Calculations on orthorhombic Ru₂CoNiSi₄ (Cmmm) with r2SCAN meta-GGA yield a longest distance from Ni to its first shell of neighbours of 2.477 Å.
Calculations on monoclinic TiNiCu₂ (P2₁/m) ((001) in-plane biaxial strain of -1%) with r2SCAN meta-GGA yield a longest distance from Ni to its first shell of neighbours of 2.785 Å and a strain normal to the (001) plane of 0.874 %.
With r2SCAN meta-GGA, we obtain for monoclinic IrNi₃Ge₂Si₂ (Pm) (uniaxial [001] strain of -2.4%) a longest distance from Ni to its first shell of neighbours of 2.807 Å and a mean transverse strain of 0.770 %.